According to r2SCAN, Ag₃Au₅Sr₄ (Pm) has a states at the Fermi level of 0.30 per eV per atom.
According to r2SCAN, Ca3Mg2Zn (P4/mmm) has a formation energy of -0.13 eV/atom.